Calculated properties

| Crystal | Space group | Theory | Result |
|---|---|---|---|
| B1 Ca1 N3 Sr2 | P4/mmm, #123 | MACE-MPA-0 (machine-learned potential) | unit cell volume (Z = 1) 119.2 Å³; volume per atom 17.03 Å³ |
| Al3 Cu1 Y2 | P3m1, #156 | HSEsol | volume of the unit cell 121.4 Å³; number of atoms in the cell 6 |